Computed values

Task: estimate the r²SCAN result for neodymium(III) oxide (Nd2O3) in Ia-3, no. 206.
Answer: enthalpy of formation -3.6 eV/atom
Experimentally, Nd2O3 (P-3m1) has a formation enthalpy of -435 kcal/mol (298 K).

Task: estimate the HLE16 result for the (100) facet of InGaSSe in Pmn21, no. 31 (9.7 Å thick).
Answer: surface EA 5.3 eV